At the r²SCAN level, In5Ge (space group Cmmm, orthorhombic) shows a cohesive energy of the solid of 2.54 eV atom⁻¹, an electronic density of states at the Fermi level N(EF) of 0.44 per eV per atom, a Sommerfeld constant without mass enhancement of 6.24 mJ/(mol K²) and a density ρ of 7.03 g cm⁻³.
According to r²SCAN, Y2NiRhB2N2 (space group P-4m2, tetragonal) has a ΔE_hull of 0.0 meV per atom, a cohesive energy of the solid of 6.31 eV atom⁻¹, an electronic density of states at the Fermi level N(EF) of 0.32 per eV per atom, a Sommerfeld constant without mass enhancement of 6.08 mJ/(mol K²) and a density ρ of 6.77 g cm⁻³.
At the r²SCAN level, Zr2Ti3Bi2 (space group C2/m, monoclinic) shows a ΔE_hull of 78 meV per atom, a cohesive energy of the solid of 4.55 eV atom⁻¹, an electronic density of states at the Fermi level N(EF) of 0.45 per eV per atom, a Sommerfeld constant without mass enhancement of 7.35 mJ/(mol K²), a density ρ of 8.10 g cm⁻³ and a ΔHf (incl. SOC) of -0.236 eV atom⁻¹.
At the PBEsol+DMFT level, HfPdSb (space group P-62m, hexagonal) ((0001) plane strained biaxially by -0.5%) shows an electronic heat capacity coefficient of 6.750 mJ/(mol K²).